| compound | space group | method | result |
|---|---|---|---|
| ReMo3Se8 | Imm2 | rVV10 | density of states N(E) averaged over approximately EF ± 0.4 eV 0.256 states/eV per atom |
| RhO(OH) | Pmn21 | r²SCAN | rms vibrational amplitude of rhodium along a single axis at T = 298 K 0.049 Å; rms vibrational amplitude of oxygen along a single axis at T = 298 K 0.063 Å; rms vibrational amplitude of hydrogen along a single axis at T = 298 K 0.120 Å |